DFT results

r²SCAN predicts that VLi₂KO₄ (space group I4̄2m, tetragonal) has a cell volume (Z = 2) of 199.0 Å³.

r2SCAN+rVV10 predicts that ZrTeS (space group R3m, rhombohedral) has a cell volume (hexagonal axes) of 247.6 Å³, a number of formula units Z of 3 and a volume per atom of 27.51 Å³.

DFT-LDA gives SrH₂S₂ (space group P3̄m1, trigonal) a cell volume (Z = 1) of 98.64 Å³ and a volume per atom of 19.73 Å³.

r2SCAN+rVV10 predicts that BiInMg (space group Pnma, orthorhombic) has a cell volume of 336.5 Å³, a number of atoms in the cell of 12 and a volume per atom of 28.04 Å³.

LAK predicts that zinc-blende AlAs (space group F-43m) has a cell volume (Z = 4) of 188.3 Å³ and a volume per atom of 23.54 Å³.

r²SCAN predicts that Ta₂O₅ (space group C2/m, monoclinic) (remark: doubtful: a label or description may not fit the structure that was computed) has a cell volume of 245.2 Å³, a number of atoms in the cell of 14 and a volume per atom of 17.52 Å³.

GGA-PBEsol predicts that GaMnIr₂ (space group P4/mmm, tetragonal) has a cell volume of 53.48 Å³, a number of formula units Z of 1 and a volume per atom of 13.37 Å³.

PET-MAD-S 1.6 (machine-learned potential) predicts that Al₄ZrY (space group F4̄3m, cubic) has a cell volume (Z = 4) of 447.2 Å³.

SG4 predicts that AlGaSSe2 (space group Pmm2) has a cell volume of 538.3 Å³ and a number of formula units Z of 4.

r2SCAN+rVV10 predicts that Ga₂GeS₄ (space group P2, monoclinic) has a cell volume of 152.2 Å³, a number of atoms in the cell of 7 and a volume per atom of 21.75 Å³.

MACE-MPA-0 (machine-learned potential) gives PbNbSr₂O₆ (space group P4/mmm, tetragonal) a cell volume of 153.9 Å³ and a number of formula units Z of 1.

r2SCAN+rVV10 gives Nb3VTe8 (space group R-3m) a cell volume (hexagonal axes) of 992.9 Å³, a number of atoms in the cell of 36 and a volume per atom of 27.58 Å³.